At the r2SCAN+rVV10 level, InTe (space group R-3m) shows a mean onsite force constant of the indium atoms of 111 N/m and a mean onsite force constant of the tellurium atoms of 94 N/m. At the r²SCAN level, Ba2Ho(BO3)2Cl (space group P21/m) shows a mean onsite force constant of the barium atoms of 93 N/m, a mean onsite force constant of the holmium atoms of 259 N/m, a mean onsite force constant of the boron atoms of 620 N/m, a mean onsite force constant of the oxygen atoms of 303 N/m and a mean onsite force constant of the chlorine atoms of 37 N/m.